Simulation summary

## Ga$_2$BaTe$_4$ (space group Cccm, orthorhombic)
r2SCAN + spin-orbit coupling results
remark: The undoped crystal's own electrons and holes change the coefficient by 10 μV/K or more up to 10¹⁸ per cm³ at 600 K and up to 10¹⁹ at 900 K, and the second set's often at heavier doping and lower temperature too. Those values, of which some even have their sign reversed, hang on the gap, and on giving electrons and holes the same relaxation time. r2SCAN usually makes a gap too narrow. HSE06 gives these bands a gap of 0.95 eV
conductivity-to-relaxation-time ratio (undoped, c direction, 300 K): 1e-05 ×10¹⁸ per Ω m s
conductivity-to-relaxation-time ratio (undoped, c direction, 600 K): 0.011 ×10¹⁸ per Ω m s
conductivity-to-relaxation-time ratio (undoped, c direction, 900 K): 0.15 ×10¹⁸ per Ω m s

## GaCa$_2$GeP (space group P2$_1$/m, monoclinic)
HSE06 + spin-orbit coupling results
electrical conductivity per relaxation time σ/τ of the undoped material in its most conductive direction at 300 K: 0.010 ×10¹⁸ per Ω m s
electrical conductivity per relaxation time σ/τ of the undoped material in its most conductive direction at 600 K: 0.74 ×10¹⁸ per Ω m s
electrical conductivity per relaxation time σ/τ of the undoped material in its most conductive direction at 900 K: 3.8 ×10¹⁸ per Ω m s
electrical conductivity divided by relaxation time (undoped, second-best conducting axis, 300 K): 0.0022 ×10¹⁸ per Ω m s
electrical conductivity divided by relaxation time (undoped, second-best conducting axis, 600 K): 0.14 ×10¹⁸ per Ω m s
electrical conductivity divided by relaxation time (undoped, second-best conducting axis, 900 K): 0.66 ×10¹⁸ per Ω m s

## ZrOTe (space group P4/nmm, tetragonal)
r2SCAN + spin-orbit coupling results
remark: The undoped crystal's own electrons and holes change the coefficient by 10 μV/K or more up to 10¹⁸ per cm³ at 600 K and up to 10¹⁹ at 900 K, and the second set's often at heavier doping and lower temperature too. Those values hang on the gap, and on giving electrons and holes the same relaxation time. r2SCAN usually makes a gap too narrow. HSE06 gives these bands a gap of 1.04 eV
intrinsic conductivity per unit relaxation time (σ/τ) at T = 600 K: 0.023 ×10¹⁸ per Ω m s
intrinsic conductivity per unit relaxation time (σ/τ) at T = 900 K: 0.36 ×10¹⁸ per Ω m s

## PrBi (space group Fm-3m)
r2SCAN + spin-orbit coupling results
remark: The undoped crystal's own electrons and holes change the coefficient by 10 μV/K or more up to 10²⁰ per cm³ at 300 K, up to 10²¹ at 600 K and up to 10²¹ at 900 K, and the second set's often at heavier doping and lower temperature too. Those values, of which some even have their sign reversed, hang on the overlap, and on giving electrons and holes the same relaxation time. r2SCAN can close a real gap. In the DFT code and without spin-orbit coupling, HSE06 gives these bands no gap
intrinsic conductivity per unit relaxation time (σ/τ) at T = 300 K: 100 ×10¹⁸ per Ω m s
intrinsic conductivity per unit relaxation time (σ/τ) at T = 600 K: 100 ×10¹⁸ per Ω m s
intrinsic conductivity per unit relaxation time (σ/τ) at T = 900 K: 100 ×10¹⁸ per Ω m s

## Sn$_5$CaTe$_6$ (space group C2/m, monoclinic)
r2SCAN + spin-orbit coupling results
remark: The undoped crystal's own electrons and holes change the coefficient by 10 μV/K or more up to 10¹⁸ per cm³ at 600 K and up to 10¹⁹ at 900 K, and the second set's often at heavier doping and lower temperature too. Those values hang on the gap, and on giving electrons and holes the same relaxation time. r2SCAN usually makes a gap too narrow. HSE06 gives these bands a gap of 0.51 eV
intrinsic conductivity per unit relaxation time (σ/τ) at T = 300 K: 0.00062 ×10¹⁸ per Ω m s
intrinsic conductivity per unit relaxation time (σ/τ) at T = 600 K: 0.085 ×10¹⁸ per Ω m s
intrinsic conductivity per unit relaxation time (σ/τ) at T = 900 K: 0.76 ×10¹⁸ per Ω m s

## Tl$_2$Ba (space group P6$_3$/mmc, hexagonal)
r2SCAN + spin-orbit coupling results
remark: The undoped crystal's own electrons and holes change the coefficient by 10 μV/K or more up to 10²⁰ per cm³ at 300 K, up to 10²⁰ at 600 K and up to 10²¹ at 900 K, and the second set's often at heavier doping and lower temperature too. Those values, of which some even have their sign reversed, hang on the overlap, and on giving electrons and holes the same relaxation time. r2SCAN can close a real gap. HSE06 gives these bands no gap
intrinsic conductivity per unit relaxation time (σ/τ) at T = 300 K: 33 ×10¹⁸ per Ω m s
intrinsic conductivity per unit relaxation time (σ/τ) at T = 600 K: 41 ×10¹⁸ per Ω m s
intrinsic conductivity per unit relaxation time (σ/τ) at T = 900 K: 49 ×10¹⁸ per Ω m s

## BiSiTe$_3$ (space group R$\bar{3}$, rhombohedral)
HSE06 + spin-orbit coupling results
σ$_{aa}$/τ at zero doping and T = 300 K: 0.00044 ×10¹⁸ per Ω m s
σ$_{aa}$/τ at zero doping and T = 600 K: 0.061 ×10¹⁸ per Ω m s
σ$_{aa}$/τ at zero doping and T = 900 K: 0.43 ×10¹⁸ per Ω m s
conductivity-to-relaxation-time ratio (undoped, c direction, 300 K): 0.00017 ×10¹⁸ per Ω m s
conductivity-to-relaxation-time ratio (undoped, c direction, 600 K): 0.021 ×10¹⁸ per Ω m s
conductivity-to-relaxation-time ratio (undoped, c direction, 900 K): 0.16 ×10¹⁸ per Ω m s

## In$_3$AgP$_2$Se$_2$ (space group P$\bar{4}$m2, tetragonal)
HSE06 + spin-orbit coupling results
σ$_{aa}$/τ at zero doping and T = 600 K: 0.00056 ×10¹⁸ per Ω m s
σ$_{aa}$/τ at zero doping and T = 900 K: 0.022 ×10¹⁸ per Ω m s
conductivity-to-relaxation-time ratio (undoped, c direction, 600 K): 0.00047 ×10¹⁸ per Ω m s
conductivity-to-relaxation-time ratio (undoped, c direction, 900 K): 0.018 ×10¹⁸ per Ω m s

## LaP$_7$ (space group P2$_1$/c, monoclinic)
r2SCAN + spin-orbit coupling results
remark: The undoped crystal's own electrons and holes change the coefficient by 10 μV/K or more up to 10¹⁹ per cm³ at 900 K, and the second set's often at heavier doping and lower temperature too. Those values hang on the gap, and on giving electrons and holes the same relaxation time. r2SCAN usually makes a gap too narrow. HSE06 gives these bands a gap of 1.43 eV
electrical conductivity per relaxation time σ/τ of the undoped material in its most conductive direction at 600 K: 0.00097 ×10¹⁸ per Ω m s
electrical conductivity per relaxation time σ/τ of the undoped material in its most conductive direction at 900 K: 0.044 ×10¹⁸ per Ω m s
electrical conductivity divided by relaxation time (undoped, second-best conducting axis, 600 K): 0.00032 ×10¹⁸ per Ω m s
electrical conductivity divided by relaxation time (undoped, second-best conducting axis, 900 K): 0.014 ×10¹⁸ per Ω m s
undoped σ/τ along the least conducting axis at 600 K: 0.00021 ×10¹⁸ per Ω m s
undoped σ/τ along the least conducting axis at 900 K: 0.012 ×10¹⁸ per Ω m s

## ordered BaAgSb$_{0.5}$P$_{0.5}$ (space group P$\bar{6}$m2, hexagonal)
HSE06 + spin-orbit coupling results
intrinsic conductivity per unit relaxation time (σ/τ) at T = 300 K: 0.0013 ×10¹⁸ per Ω m s
intrinsic conductivity per unit relaxation time (σ/τ) at T = 600 K: 0.14 ×10¹⁸ per Ω m s
intrinsic conductivity per unit relaxation time (σ/τ) at T = 900 K: 0.90 ×10¹⁸ per Ω m s

## orthorhombic dicalcium silicide
r2SCAN + spin-orbit coupling results
remark: The undoped crystal's own electrons and holes change the coefficient by 10 μV/K or more up to 10¹⁸ per cm³ at 600 K and up to 10¹⁹ at 900 K, and the second set's often at heavier doping and lower temperature too. Those values, of which some even have their sign reversed, hang on the gap, and on giving electrons and holes the same relaxation time. r2SCAN usually makes a gap too narrow. HSE06 gives these bands a gap of 0.71 eV
conductivity-to-relaxation-time ratio (undoped, c direction, 300 K): 1.9e-05 ×10¹⁸ per Ω m s
conductivity-to-relaxation-time ratio (undoped, c direction, 600 K): 0.011 ×10¹⁸ per Ω m s
conductivity-to-relaxation-time ratio (undoped, c direction, 900 K): 0.15 ×10¹⁸ per Ω m s

## α-germanium selenide (space group Pnma, orthorhombic)
HSE06 + spin-orbit coupling results
σ$_{aa}$/τ at zero doping and T = 900 K: 0.0069 ×10¹⁸ per Ω m s
intrinsic σ/τ along b at 900 K: 0.0025 ×10¹⁸ per Ω m s
conductivity-to-relaxation-time ratio (undoped, c direction, 900 K): 0.0033 ×10¹⁸ per Ω m s